{"compound": "cesium platinum oxide (CsPtO2)", "space_group": "C2/m, #12", "method": "r²SCAN", "net moment [μB/formula unit]": 0.00}
{"compound": "cubic NiO", "method": "vdW-DF3-opt2", "remark": "in its own antiferromagnetic order", "net moment [μB/formula unit]": 0.00}
{"compound": "iron niobium selenide (FeNbSe4)", "space_group": "P-6m2, #187", "method": "r²SCAN", "remark": "another spin order may be lower", "net moment [μB/formula unit]": 1.89}
{"compound": "CoSbO3", "space_group": "P-3", "method": "r2SCAN+U+rVV10", "net moment [μB/formula unit]": 0.00}
{"compound": "Ni6OF11", "space_group": "Amm2, #38", "method": "r2SCAN+U", "net moment [μB/formula unit]": 0.00}
{"compound": "CsCu2I3", "space_group": "Cmcm", "method": "r2SCAN+rVV10", "net moment [μB/formula unit]": 0.00}
{"compound": "titanium chromium oxide (TiCr3O6)", "space_group": "R3, #146", "method": "LDA", "remark": "another spin order may be lower", "net moment [μB/formula unit]": 2.03}
{"compound": "CuZn6Be8InS16", "space_group": "R3m, #160", "method": "r²SCAN", "net moment [μB/formula unit]": 0.00}
{"compound": "ZnCN2", "space_group": "P42/mmc", "method": "r2SCAN+rVV10", "net moment [μB/formula unit]": 0.00}
{"compound": "tin molybdenum sulfide (SnMo3S3)", "space_group": "P6_3/m, #176", "method": "r2SCAN+rVV10", "net moment [μB/formula unit]": 0.00}
{"compound": "cubic antiperovskite Mn3InC", "method": "r2SCAN+rVV10", "remark": "other calculations of this phase find no net moment", "net moment [μB/formula unit]": 9.83}
{"compound": "fergusonite NdNbO4", "method": "HSE06", "remark": "4f moments left out", "net moment [μB/formula unit]": 0.00}
{"compound": "CeRhSi3", "space_group": "I4mm", "method": "r²SCAN", "net moment [μB/formula unit]": 0.00}
{"compound": "hafnium silicide (HfSi)", "space_group": "Cmcm, #63", "method": "r²SCAN", "net moment [μB/formula unit]": 0.00}
{"compound": "lithium titanium vanadium fluoride (Li6Ti2VF18)", "space_group": "P-3, #147", "method": "PBE+U", "remark": "another spin order may be lower", "net moment [μB/formula unit]": 1.00}
{"compound": "scandium chromium oxide (Sc6CrO12)", "space_group": "R-3, #148", "method": "r²SCAN", "net moment [μB/formula unit]": 0.00}